When HfMn₂Al₅ (No. 139) is calculated with r2SCAN, the real permittivity ε′ at 633 nm is 3.4 and the imaginary relative permittivity (2nk) at 633 nm is 26.

When Hg₂OsF₈ (No. 2) is calculated with r2SCAN, the distance to the convex hull is 26 meV per atom, the E_coh is 3.19 eV per atom, the density is 7.65 g/cm3 and the heat of formation with spin-orbit effects included is -1.722 eV per atom.

When MgBr₆ (No. 2) is calculated with r2SCAN+rVV10, the in-plane electron effective mass is 0.30 m₀, the electron DOS effective mass is 2.8 m₀, the conduction band effective density of states N_c at room temperature is 1.1e+20 cm^-3, the energy separation to the next conduction band is 0.00 eV, the valence-band hole effective mass is 3.7 m₀ and the hole eff. mass (in-plane) is 4.3 m₀.

We ran r2SCAN on stannite CuZn₂GaSe₄ (No. 121) and found that its volume is 22.3 Å^3/atom.

When CuGaGe₂O₆ (No. 146) (cell parameters taken from CuGaSn₂O₆) is calculated with r2SCAN, the avg. NN distance r_NN is 1.969 Å and the mean distance between the germanium site and the 6 closest atoms is 1.991 Å.

We ran LDA on CaAsN (No. 11) and found that its softest optical mode frequency at q = 0 (negative if unstable) is 85.42 1/cm.

We ran r2SCAN on YWN3 (R3c) (remark: signs depend on the cell's orientation) and found that its ionic contribution to the Pockels coefficient r33 is 10.5 pm/V, its ionic contribution to the Pockels coefficient r51 is 10.5 pm/V, its ionic contribution to the Pockels coefficient r13 is 4.29 pm/V and its ionic contribution to the Pockels coefficient r22 is 3.71 pm/V.

When Ni on Ge's site in α-Ga4GeO8 (C2/m) is calculated with the study of a defect (r2SCAN, against HSE06's band edges), the defect formation enthalpy at mid-gap E_F under the growth conditions most favourable to the defect is 1.70 eV.